[HSE06, as a correction to r2SCAN] (110) Cu₃S₂Se₂Ta surface (space group Cmm2): surface EA (HSE06) = 2.47 eV, HSE06 E_vac − E_VBM at the most stable surface = 5.13 eV
[HSE06, as a correction to r2SCAN] TlAgV2O6 (space group C2/c), (110) surface: surface EA (HSE06) = 4.22 eV, surface HSE06 ionisation potential (IP) = 8.12 eV